Simulation summary

[r2SCAN meta-GGA] Li2La2Co15 in R-3m: total magnetic moment = 24.55 μB per formula unit
[r2SCAN+rVV10] NbSe2IBr in Cm: total magnetic moment = 0.00 μB per formula unit